Computed values

VO2 (space group I41/amd) by r2SCAN meta-GGA (remark: another spin order may be lower) -> net moment 1.00 μB/formula unit